compound  space group  theory  remark  net magnetisation per formula unit [μ_B]
GaNbBr6  R-3  r2SCAN+rVV10  -  0.00
Fe3N2  I4/mmm  PBEsol  another spin order may be lower  5.63
Ba₄SiTe₂  I4̄2d  r2SCAN+rVV10  -  0.00
EuIr₂Si₂  I4/mmm  revPBE  -  6.80
AmOBr3  C2/m  r2SCAN+rVV10  -  4.0
Li2PbO2  Imm2  HSE06+D3  -  0.00
Ba₃SrCa₂W₂O₁₂  Pm  r2SCAN+rVV10  -  0.00
CaN₉  P1̄  r2SCAN  -  0.00
Sr₂Mn₂CuAs₃  P6₃/mmc  r2SCAN  -  0.00
Sm₃CuO  Cmcm  r2SCAN  4f moments left out  0.29
rock-salt neptunium monoselenide  -  LDA+SOC  another spin order may be lower  3.08
Sc₂V₂SnGe  I4mm  r2SCAN  -  0.00